DFT results

Compound  Symmetry  System  Functional  Remark  Result
2H-BaNiO3  P63/mmc  Ba_Ni  r2SCAN with HSE06 band edges  -  charge-state transition level (0/+1) referenced to the VBM 1.69 eV; charge-state transition level (0/+1) under the CBM 1.56 eV; charge-state transition level (-1/0) referenced to the VBM 1.99 eV; charge-state transition level (-1/0) under the CBM 1.26 eV
BaZnAsF  P4/nmm  F on As's site  r2SCAN with HSE06 band edges  further charges may be stable  charge-state transition level (0/+2) referenced to the VBM 0.49 eV; charge-state transition level (0/+2) under the CBM 0.51 eV
Ta2Pd3Se8  Pbam  Mo on Ta's site  HSE  -  charge-state transition level (0/+1) referenced to the VBM 0.64 eV; charge-state transition level (0/+1) under the CBM 0.60 eV
cubic Hf3N4  I-43d  H_i  HSE  -  charge-state transition level (0/+1) referenced to the VBM 1.95 eV; charge-state transition level (0/+1) under the CBM 0.00 eV